First-principles data

orthorhombic F6FeZr (space group Immm, #71) by r²SCAN+U → volume of the unit cell (16 atoms) 271.2 Å³, volume per atom 16.95 Å³